LaCuNb₂O₇Cl (Pbam) by r2SCAN => nearest neighbours (Nb–O) 1.77 Å, nearest neighbours (Cu–O) 1.85 Å, nearest neighbours (Cu–Cl) 2.38 Å, nearest neighbours (La–O) 2.48 Å
Pu2Cl2F3 (C2/m) by r2SCAN => net moment 0.0 μB per atom
NiPaIrO₆ (P4₂nm) by r2SCAN+U => electron density of states mass 15 m_e, effective density of conduction states at 300 K 1.5e+21 per cm³, distance to the next conduction band of its spin 0.00 eV, hole mass 3.9 m_e, hole density of states mass 10 m_e, effective density of valence states at 300 K 8.3e+20 per cm³
N in place of As at the interface of In0.25Ga0.75As on GaAs(001), 1.56×10¹⁴ per cm² by r2SCAN => energy relative to the main interface site (in place of As, in the interior of GaAs) 0.17 eV, energy relative to the main interface site (in place of As, in the eighth atomic layer of GaAs) 0.17 eV, energy relative to the main interface site (in place of As, in the fourth atomic layer of GaAs) 0.17 eV, energy relative to the main interface site (in place of As, in the second atomic layer of GaAs) 0.17 eV, energy relative to the main interface site (in place of As, in the first atomic layer of In0.25Ga0.75As) 0.00 eV, energy relative to the main interface site (in place of As, in the interior of In0.25Ga0.75As) 0.00 eV